First-principles data

Crystal  Symmetry  Theory  Result
CsHgF  Pnma  r²SCAN  conventional cell volume (12 atoms) 364.2 Å³
KGeO6I  P312  WC  volume of the unit cell (9 atoms) 138.1 Å³